We ran HSE06+D3 on dimorphite (tetraarsenic trisulfide) (Pnma, no. 62) (at 1 GPa) and found that its distance from sulfur to the furthest atom in its first coordination sphere is 2.237 Å and its volume change is -11.06 %.
When Ga3In2As3S3 (Pmm2, no. 25) is calculated with HSE06, the calculated minimum vertical gap between the valence and conduction bands is 1.63 eV, the density is 4.55 g cm⁻³ and the decomposition energy ΔEd (compound minus competing phases) is 27 meV/atom.
When ThCuLiS3 (Cmcm, no. 63) is calculated with r2SCAN, the b-axis hole effective mass is 0.74 m0, the hole effective mass along the a axis is 2.9 m0 and the hole effective mass along the c axis is 3.1 m0.
We ran r2SCAN on Y4CaS7 (Cm, no. 8) and found that its calcium electric field gradient (Vzz) is -0.26 ×10²¹ V/m², its asymmetry parameter of the electric field gradient at Ca is 0.36, its unsigned quadrupole coupling constant (QCC) of Ca is 0.252 MHz and its highest NQR transition frequency for Ca is 0.053 MHz.
We ran r2SCAN+U on Co2GdBaO5 (P4/mmm, no. 123) and found that its hyperbolic window width is 0.93 eV and its average interband dielectric loss factor ε″ over the 800–2500 nm band is 1.2.
When Be4CdSSe4 (R3m, no. 160) is calculated with PBEsol, the conduction-band effective mass is 0.37 m0.
We ran HSE06 on Pt2Mo-type VNi2 (Immm) (+1% uniaxial strain along [001]) and found that its lowest Γ-point phonon frequency excluding acoustic modes (imaginary reported as negative) is 185.9 cm⁻¹.
When La2SeSF2 (P4mm) (at 300 K) is calculated with r2SCAN, the lattice heat conductivity is 3.4 W/m-K, the lattice thermal conductivity κ_pure of isotopically pure material is 3.4 W/m-K, the lattice contribution to the thermal conductivity with 100 nm grains is 2.6 W/m-K, the lattice thermal diffusivity (D_lat) is 1.8 mm²/s, the isochoric heat capacity Cv is 1.94 MJ/(m³ K) and the heat-capacity-weighted phonon–phonon linewidth in per cent of frequency is 2.5.
When Pd5RhBa8 (I-4, no. 82) is calculated with r2SCAN, the 5d-projected local density of states at the Fermi level per eV per barium atom is 0.67, the 4d-projected local density of states at the Fermi level per eV per rhodium atom is 0.26 and the 4d-projected local density of states at the Fermi level per eV per palladium atom is 0.069.
We ran LAK on Cu2AlRh (Pmm2, no. 25) and found that its density of states within about 0.2 eV of the Fermi energy is 0.380 states/eV per atom.
When AuMnZr6 (I4/mmm, no. 139) is calculated with r2SCAN, the C11 is 149 GPa, the C12 is 72.2 GPa, the C13 is 92.0 GPa, the C33 is 104 GPa, the C44 is 59.8 GPa and the C66 is 38.1 GPa.
When Mn3B7O13I (manganese iodine boracite) (F-43c, no. 219) is calculated with r2SCAN+U, the enthalpy of formation is -2.49 eV/atom.
When a neutral missing sulfur atom (V_S) in Hg2MgSe2S (Cmc2_1, no. 36) (S-rich) is calculated with r2SCAN+rVV10, the unrelaxed E_form is 3.50 eV and the change in total magnetization is 0.0 μB.
We ran r2SCAN on AlPt2Ni2 (C2/m, no. 12) and found that its compression modulus is 224 GPa.
We ran r2SCAN+rVV10 on Pm-3m PrCd(110) on Fm-3m KF(100), fit 2 (remark: this method failed a lab check: work of separation) and found that its work of separation is 0.507 J m⁻².
We ran r2SCAN+rVV10 on the (010) surface of LiGaSe2 (Pna21) and found that its surface χ (semilocal DFT) is 3.51 eV and its depth of the valence band maximum below the vacuum level in semilocal DFT is 6.26 eV.